Computed values

GaAlO3 [R32], at 2.5 GPa; PET-OMAD-S (machine-learned potential); frequency of the lowest Γ-point optical mode (negative values denote imaginary frequencies) 192.5 1/cm
Cu2Au7HgAlO2 [P3m1, trigonal]; r2SCAN+rVV10; ρ 15.12 g/cc; cohesive energy 4.14 eV per atom; density of states at the Fermi energy 0.211 per eV per atom
CaGe3HCl5 [P3m1, trigonal]; r²SCAN (remark: or more); maximum directional electron effective mass 50 mₑ; maximum eigenvalue of the hole effective-mass tensor 50 mₑ
YB5C [P4mm, tetragonal]; PBEsol; magnetic moment per atom 0.00 μB/atom
Ba3Ga5Si [P-6m2, hexagonal]; r²SCAN; ρ 5.16 g/cc; cohesive energy 3.34 eV per atom; density of states at the Fermi energy 0.55 per eV per atom
Li2CoF4 [Cmmm, orthorhombic]; r2SCAN+rVV10; magnetic moment per atom 0.00 μB/atom
berlinite (aluminum phosphate) [P3121, trigonal]; G0W0@r2SCAN; smallest direct energy gap from single-shot GW with r²SCAN orbitals and eigenvalues 9.80 eV; lowest direct bandgap relative to the fundamental bandgap (one-shot GW from r2SCAN) 0.09 eV
KSr3BiO6 [R-3c, rhombohedral], element: Sr; r2SCAN, harmonic; lowest Γ-point optical phonon frequency (r2SCAN, negative if imaginary) 71 1/cm; ω_max(Γ) (r2SCAN, no LO-TO splitting) 553 1/cm; minimum r2SCAN phonon frequency at cell-doubling zone-boundary points (negative if imaginary) 52 1/cm; max. imag. phonon freq. (r2SCAN, listed as negative, 0 if none) 0 1/cm; maximum phonon frequency (r2SCAN) 555 1/cm; mean vibrational frequency from the r²SCAN functional 256 1/cm
TaNb3Ru4 [Cmmm]; PBEsol; a 6.808 Å; length of lattice vector b 11.89 Å; cell parameter along the c axis 3.054 Å; ρ 11.61 g/cc; mean nearest-neighbor separation 2.658 Å; shortest nearest-neighbor distance 2.628 Å
cubic Laves phase titanium diberyllide; PBE; E_f -0.19 eV per atom
Ba2IrPtBr [P-6m2, hexagonal]; LDA; ρ 8.55 g/cc; density of states at the Fermi energy 0.33 per eV per atom
SiSn [Cm], +1% biaxial strain in the (001) plane; revTPSS; volume 21.1 Å3/atom
SrSn2As2 [P-3m1, trigonal]; r²SCAN; calculated smallest valence-to-conduction band separation at the same k-point 0.18 eV
InAlSb2 [P-4m2]; HSE06; calculated smallest valence-to-conduction band separation at the same k-point 1.17 eV
LiV4O4F [I4/mmm]; r²SCAN; calculated smallest valence-to-conduction band separation at the same k-point 1.39 eV
LiCu2Si [Fm-3m]; PET-OMAD-S (machine-learned potential) (remark: without LO-TO splitting); highest-frequency Γ mode without LO–TO splitting 440 1/cm
CmBO3 [P21/m, monoclinic]; r²SCAN; ρ 8.41 g/cc; energy relative to competing phases 25 meV/atom; cohesive energy 6.86 eV per atom
LaAuPb [P63mc], no spin; r²SCAN; E_f -0.84 eV per atom
galena (lead sulfide); r²SCAN; calculated E_g 0.64 eV; vs experimental value: band gap 0.4 eV (bulk)
BaPd4Ge4 [P4/mbm, tetragonal]; r²SCAN; ρ 7.86 g/cc; energy relative to competing phases 53 meV/atom; cohesive energy 4.30 eV per atom; density of states at the Fermi energy 0.30 per eV per atom
ordered Ga0.5Al0.5Sb [P-4m2, tetragonal], (001) plane strained biaxially by +1.5%; PBEsol; calculated E_g 0.27 eV
potassium tetratungstate (K2W4O13) [P6, hexagonal]; r²SCAN; ρ 6.16 g/cc; energy relative to competing phases -4 meV/atom; cohesive energy 6.08 eV per atom
Mn5PtSn2 [P4/mmm, tetragonal], double counting: fixed, kelvin: 600; PBEsol+DMFT at 600 K with a fixed double counting; magnetic-ion share of the DMFT DOS at the gap edge where that share is smaller (0 if gapless or if a wide band sets the gap) 0.0 %
Ti2InC MAX phase; r²SCAN; magnetic moment per atom 0.00 μB/atom